Calculated properties

| compound | space group | case | functional | result |
|---|---|---|---|---|
| Ba6SSe3Te2 | C2/m | - | PBE0 | computed band gap 3.2 eV |
| Li3RhH6 | Pnma | (001) face, top layer H, then Li, 2 H and Rh, from the bulk band edges | r²SCAN | surface ionization energy 5.9 eV |
| Ba3Pt2O7 | Cc | - | r²SCAN | net spin moment (with spin-orbit coupling) 0.86 μB per formula unit |
| Na2AlGaTe4 | I-42m | - | SevenNet-l3i5+D3(BJ) (machine-learned potential) | elastic constant C44 12.40 GPa; Poisson's ratio (Hill average) 0.324 |